Calculated properties

compound	symmetry	method	result
Y₄Zr₃O₁₂ (yttrium zirconium oxide)	P1, triclinic	r2SCAN meta-GGA	unit-cell volume 248.9 Å³; number of formula units Z 1
Pb4Hf3TeO13	R3m	r2SCAN meta-GGA	unit-cell volume (hexagonal axes) 918.5 Å³; number of formula units Z 3
Co-Ni compound Co₃Ni	Pm3̄m, cubic	GGA-PBEsol	unit-cell volume (Z = 1) 41.62 Å³
ZrSnO4	I41md	GGA-PBEsol	unit-cell volume (Z = 4) 299.9 Å³
Bi2 Cd2 Ge1 P2 Sn1	C2, monoclinic	PET-OMat-S (machine-learned potential)	unit-cell volume 490.4 Å³; number of formula units Z 2
Sn-Bi compound SnBi₅	P6̄2m, hexagonal	GGA-PBEsol	unit-cell volume 177.4 Å³; number of formula units Z 1
Zr₄CuGaC₂ (zirconium copper gallium carbide)	P6̄m2, hexagonal	SevenNet-0 (machine-learned potential)	unit-cell volume 135.0 Å³; number of formula units Z 1
S2 Sr2 Te2 Zr1	I4/mmm, tetragonal	HSE06 hybrid DFT	unit-cell volume (14 atoms) 415.5 Å³
InGa₃P₄ (indium gallium phosphide)	Amm2, orthorhombic	GGA-PBEsol	unit-cell volume 342.3 Å³; number of atoms in the cell 16; volume per atom 21.39 Å³
TiPdSi₂ (titanium palladium silicide)	Pmn2₁, orthorhombic	PET-OMat-S (machine-learned potential)	unit-cell volume 116.3 Å³; number of atoms in the cell 8
K₃Cu₃P₂ (potassium copper phosphide)	R3̄m, rhombohedral	PBEsol+D3(BJ)	unit-cell volume (hexagonal axes, Z = 3) 502.3 Å³
Zr₂TiN₃ (zirconium titanium nitride)	P2/m, monoclinic	PET-MAD-S 1.6 (machine-learned potential)	unit-cell volume 136.4 Å³; number of formula units Z 2
Sr3Al2As4	C2/m	PET-OMAD-S (machine-learned potential)	unit-cell volume (Z = 2) 463.5 Å³
OsGe (osmium germanide)	P2₁3, cubic	MS1	unit-cell volume (Z = 4) 114.8 Å³
RbTbIn₂I₆ (rubidium terbium indium iodide)	R3, rhombohedral	r2SCAN+rVV10	unit-cell volume (hexagonal axes, 30 atoms) 1376 Å³
Hf-Ta-Nb-Au compound HfTaNbAu	I4/mmm, tetragonal	r2SCAN meta-GGA	unit-cell volume (16 atoms) 296.6 Å³